Calculated properties

Calculations on marcasite-type ruthenium diantimonide [Pnnm] with r2SCAN+SOC (remark: The undoped crystal's own electrons and holes change the coefficient by 10 μV/K or more up to 10¹⁸ per cm³ at 300 K, up to 10²⁰ at 600 K and up to 10²⁰ at 900 K, and the second set's often at heavier doping and lower temperature too. Those values hang on the gap, and on giving electrons and holes the same relaxation time. HSE06 gives these bands a gap of 0.52 eV) yield an intrinsic Seebeck coefficient at 300 K of 88 μV K⁻¹, an intrinsic Seebeck coefficient at 600 K of 82 μV K⁻¹ and an intrinsic Seebeck coefficient at 900 K of 70 μV K⁻¹.

With DFT (r2SCAN), we obtain for Co1 Fe1 Sc1 Ta1 [P4mm] (remark: metallic, and in good metals electrons carry most of the heat) a K/G of 1.90, a longitudinal wave speed cL of 5.06 km/s, a transverse sound velocity of 2.81 km/s, a mean sound speed of 3.13 km/s, a θ_Debye of 377 K and a minimum phonon thermal conductivity of 0.97 W m-1 K-1.